DFT results

SrTi4O8 (space group P-1) | HSE06 | calculated least direct gap 1.69 eV
In2Sn2Te5 (space group C2/m) | HSE06 | calculated least direct gap 0.37 eV | calculated band gap with spin-orbit coupling 0.29 eV | calculated least direct gap with spin-orbit coupling 0.34 eV